Computed values

- ZnCoSc (space group Pnma): r2SCAN meta-GGA Sc 3d projected DOS at the Fermi level (states/eV per Sc atom) 0.54, Co 3d projected DOS at the Fermi level (states/eV per Co atom) 0.57, Zn 3d projected DOS at the Fermi level (states/eV per Zn atom) 0.011
- AlZn₃Au₄Y₂ (space group P4̄m2): r2SCAN meta-GGA Y 4d projected DOS at the Fermi level (states/eV per Y atom) 1.02, Au 5d projected DOS at the Fermi level (states/eV per Au atom) 0.079, Zn 3d projected DOS at the Fermi level (states/eV per Zn atom) 0.011, Al 3p projected DOS at the Fermi level (states/eV per Al atom) 0.63
- WPdPt2 (space group P4/mmm): r2SCAN meta-GGA W 5d projected DOS at the Fermi level (states/eV per W atom) 0.87, Pd 4d projected DOS at the Fermi level (states/eV per Pd atom) 0.65, Pt 5d projected DOS at the Fermi level (states/eV per Pt atom) 0.66
- Ba6PtAgAu2 (space group R3): r2SCAN meta-GGA Ba 5d projected DOS at the Fermi level (states/eV per Ba atom) 0.65, Pt 5d projected DOS at the Fermi level (states/eV per Pt atom) 0.056, Ag 4d projected DOS at the Fermi level (states/eV per Ag atom) 0.015, Au 5d projected DOS at the Fermi level (states/eV per Au atom) 0.020
- In₂Hf₄BN (space group P3̄m1): r2SCAN meta-GGA Hf 5d projected DOS at the Fermi level (states/eV per Hf atom) 0.53, In 5s projected DOS at the Fermi level (states/eV per In atom) 0.028, In 5p projected DOS at the Fermi level (states/eV per In atom) 0.15, B 2p projected DOS at the Fermi level (states/eV per B atom) 0.10, N 2p projected DOS at the Fermi level (states/eV per N atom) 0.031
- CaAgBi (space group P-62m): r2SCAN+rVV10 Ca 3d projected DOS at the Fermi level (states/eV per Ca atom) 0.003, Ag 4d projected DOS at the Fermi level (states/eV per Ag atom) 0.001, Bi 6s projected DOS at the Fermi level (states/eV per Bi atom) 0.001, Bi 6p projected DOS at the Fermi level (states/eV per Bi atom) 0.009
- BaMgAuAl2 (space group Imm2): r2SCAN meta-GGA Ba 5d projected DOS at the Fermi level (states/eV per Ba atom) 0.81, Au 5d projected DOS at the Fermi level (states/eV per Au atom) 0.068, Al 3p projected DOS at the Fermi level (states/eV per Al atom) 0.53
- Yb₃PrS₆ (space group P2₁/m): r2SCAN+rVV10 Pr 5d projected DOS at the Fermi level (states/eV per Pr atom) 0.030, Yb 5d projected DOS at the Fermi level (states/eV per Yb atom) 0.028, Yb 4f projected DOS at the Fermi level (states/eV per Yb atom) 1.30, S 3p projected DOS at the Fermi level (states/eV per S atom) 0.18
- TlBa₃Br (space group P2₁/m): r2SCAN+rVV10 Ba 5d projected DOS at the Fermi level (states/eV per Ba atom) 0.52, Tl 6s projected DOS at the Fermi level (states/eV per Tl atom) 0.021, Tl 6p projected DOS at the Fermi level (states/eV per Tl atom) 0.63, Br 4p projected DOS at the Fermi level (states/eV per Br atom) 0.017
- Pd2Pt6Ga (space group P42/mnm): r2SCAN meta-GGA Pd 4d projected DOS at the Fermi level (states/eV per Pd atom) 0.96, Pt 5d projected DOS at the Fermi level (states/eV per Pt atom) 1.01, Ga 4s projected DOS at the Fermi level (states/eV per Ga atom) 0.098, Ga 4p projected DOS at the Fermi level (states/eV per Ga atom) 0.14
- Cr₃GaZn₂Te₈ (space group R3̄m): r2SCAN+rVV10 Zn 3d projected DOS at the Fermi level (states/eV per Zn atom) 0.001, Ga 4s projected DOS at the Fermi level (states/eV per Ga atom) 0.004, Ga 4p projected DOS at the Fermi level (states/eV per Ga atom) 0.003, Cr 3d projected DOS at the Fermi level (states/eV per Cr atom) 0.002, Te 5s projected DOS at the Fermi level (states/eV per Te atom) 0.00, Te 5p projected DOS at the Fermi level (states/eV per Te atom) 0.024
- Ga₂Pt₉Ni (space group P4/mmm): r2SCAN meta-GGA Ni 3d projected DOS at the Fermi level (states/eV per Ni atom) 1.31, Pt 5d projected DOS at the Fermi level (states/eV per Pt atom) 0.87, Ga 4s projected DOS at the Fermi level (states/eV per Ga atom) 0.11, Ga 4p projected DOS at the Fermi level (states/eV per Ga atom) 0.11
- BiPd₄Sb (space group C2/m): r2SCAN meta-GGA Pd 4d projected DOS at the Fermi level (states/eV per Pd atom) 0.24, Bi 6s projected DOS at the Fermi level (states/eV per Bi atom) 0.057, Bi 6p projected DOS at the Fermi level (states/eV per Bi atom) 0.45, Sb 5s projected DOS at the Fermi level (states/eV per Sb atom) 0.11, Sb 5p projected DOS at the Fermi level (states/eV per Sb atom) 0.40
- LaTiPd6 (space group P4/mmm): r2SCAN meta-GGA La 5d projected DOS at the Fermi level (states/eV per La atom) 0.22, La 4f projected DOS at the Fermi level (states/eV per La atom) 0.031, Ti 3d projected DOS at the Fermi level (states/eV per Ti atom) 0.72, Pd 4d projected DOS at the Fermi level (states/eV per Pd atom) 0.045
- Ni₁₅MnGe₄ (space group P4/mmm): r2SCAN meta-GGA Mn 3d projected DOS at the Fermi level (states/eV per Mn atom) 0.17, Ni 3d projected DOS at the Fermi level (states/eV per Ni atom) 0.65, Ge 4s projected DOS at the Fermi level (states/eV per Ge atom) 0.023, Ge 4p projected DOS at the Fermi level (states/eV per Ge atom) 0.12
- Sn₂AlPt₇ (space group I4/mmm): r2SCAN meta-GGA Pt 5d projected DOS at the Fermi level (states/eV per Pt atom) 0.46, Al 3p projected DOS at the Fermi level (states/eV per Al atom) 0.21, Sn 5s projected DOS at the Fermi level (states/eV per Sn atom) 0.065, Sn 5p projected DOS at the Fermi level (states/eV per Sn atom) 0.34
- Ga₃Ag₃Sr (space group R3̄m): r2SCAN meta-GGA Sr 4d projected DOS at the Fermi level (states/eV per Sr atom) 0.39, Ag 4d projected DOS at the Fermi level (states/eV per Ag atom) 0.035, Ga 4s projected DOS at the Fermi level (states/eV per Ga atom) 0.046, Ga 4p projected DOS at the Fermi level (states/eV per Ga atom) 0.24
- Al₆Ga₅La₃ (space group Pmmn): r2SCAN meta-GGA La 5d projected DOS at the Fermi level (states/eV per La atom) 0.41, La 4f projected DOS at the Fermi level (states/eV per La atom) 0.11, Ga 4s projected DOS at the Fermi level (states/eV per Ga atom) 0.040, Ga 4p projected DOS at the Fermi level (states/eV per Ga atom) 0.24, Al 3p projected DOS at the Fermi level (states/eV per Al atom) 0.14
- Al₄Zn₅ (space group I4/mmm): r2SCAN meta-GGA Zn 3d projected DOS at the Fermi level (states/eV per Zn atom) 0.011, Al 3p projected DOS at the Fermi level (states/eV per Al atom) 0.28
- W₅Nb₂ (space group R3̄m): r2SCAN meta-GGA Nb 4d projected DOS at the Fermi level (states/eV per Nb atom) 0.35, W 5d projected DOS at the Fermi level (states/eV per W atom) 0.31
- Zn₄Cu₂Sc₃ (space group C2/m): r2SCAN meta-GGA Sc 3d projected DOS at the Fermi level (states/eV per Sc atom) 0.87, Cu 3d projected DOS at the Fermi level (states/eV per Cu atom) 0.087, Zn 3d projected DOS at the Fermi level (states/eV per Zn atom) 0.010
- Mg3Co2P2 (space group Cmcm): r2SCAN meta-GGA Co 3d projected DOS at the Fermi level (states/eV per Co atom) 0.58, P 3p projected DOS at the Fermi level (states/eV per P atom) 0.19
- Zn₂IrCa₆ (space group P2₁/c): r2SCAN meta-GGA Ca 3d projected DOS at the Fermi level (states/eV per Ca atom) 0.46, Ir 5d projected DOS at the Fermi level (states/eV per Ir atom) 0.19, Zn 3d projected DOS at the Fermi level (states/eV per Zn atom) 0.003
- AuTi₂Zr (space group P4₂/mmc): r2SCAN meta-GGA Zr 4d projected DOS at the Fermi level (states/eV per Zr atom) 0.70, Ti 3d projected DOS at the Fermi level (states/eV per Ti atom) 1.06, Au 5d projected DOS at the Fermi level (states/eV per Au atom) 0.096